DFT-HSE06 gives Ti4C [Pm-3m] a volume of the conventional unit cell of 74.39 Å³ and a number of formula units Z of 1. DFT-PBE gives YSc2Cr9 [R-3m] a unit cell volume (hexagonal axes) of 533.9 Å³, a number of formula units Z of 3 and a volume per atom of 14.83 Å³. WC gives zinc-blende AlSb a cell volume V of 232.8 Å³, a number of atoms in the cell of 8 and a volume per atom of 29.10 Å³. PET-MAD-S 1.6 (machine-learned potential) predicts that InGaNAs [P3m1] has a volume of the unit cell of 75.81 Å³ and a number of formula units Z of 1.